Computed values

Formula, Space group, Theory, Remark, Total magnetic moment [μB per formula unit]
CaMnZnF6, "P-31c, #163", r2SCAN meta-GGA, other calculations of this phase find no net moment, 5.00
Li2Mn2GeO5, "Imm2, #44", r2SCAN meta-GGA, -, 0.00